Ni$_{8}$Zn (I4/mmm, No. 139), +1% uniaxial strain along [110]; DFT (PBEsol); unit cell dimension a 7.419 Å; unit-cell edge length c 3.474 Å; crystal density 9.293 g/cm^3; average nearest-neighbor distance ⟨d$_{NN}$⟩ 2.439 Å; shortest Ni nearest-neighbour distance 2.422 Å; largest Ni–ligand distance in the first coordination shell 2.509 Å